Formula; Symmetry; Functional; Isochoric specific heat capacity (298 K) [J g⁻¹ K⁻¹]
NaAcPo2; R-3m; r2SCAN+rVV10; 0.147
B3Ga2Li2O9Rb; P2/c, monoclinic; r2SCAN; 0.648
GeMg4Si; R-3m, rhombohedral; r2SCAN; 0.688
AsRhTi; F-43m, cubic; r2SCAN; 0.304
CuLaSe2; P21/c, monoclinic; r2SCAN; 0.268
Mg3O7Ti2; Cmc21, orthorhombic; r2SCAN; 0.793
YSc3S6; P21/m; r2SCAN; 0.541
Al2BaS4; P4/nbm, tetragonal; r2SCAN+rVV10; 0.472
O2Se2SnSr2; C2/m, monoclinic; r2SCAN; 0.324
AuS6Y3; P-1, triclinic; r2SCAN; 0.348
CuO14S2Te2Y2; P-1, triclinic; r2SCAN; 0.471
Ba4F2O3; C2/m, monoclinic; r2SCAN; 0.329
S3SbSc; P21/m, monoclinic; r2SCAN+rVV10; 0.435
TmOI; P4/nmm; r2SCAN+rVV10; 0.209
SeO2; P212121; r2SCAN+rVV10; 0.512
Na2Ca2(CO3)3; Amm2; r2SCAN; 0.857
AlCu2GaTe4; I-4, tetragonal; r2SCAN+rVV10; 0.258
As2Co7O12; Imma, orthorhombic; r2SCAN+U; 0.530
O5S2Ti2Y2; I4/mmm, tetragonal; r2SCAN; 0.531
Mg3BiN; Pm-3m; r2SCAN; 0.370
Ba3Ca2N6Si2; C2/c, monoclinic; r2SCAN; 0.394
Ca3N2; R-3c; r2SCAN; 0.721
AsCaMg2P; P3m1, trigonal; r2SCAN; 0.583